DFT results

cubic Ga₃InAs₄ (P4̄3m), As_In / the study of a defect in DD-RSH-CAM (with r²SCAN+rVV10's lattice and size correction) / defect's donor level by DD-RSH-CAM, below the conduction-band bottom 0.12 eV / defect's deepest level by DD-RSH-CAM, from the nearer band edge 0.49 eV
orthorhombic MoBiO₄ (Cmcm) / HSE06 / largest atomic moment 0.27 μB / magnetisation 0.07 T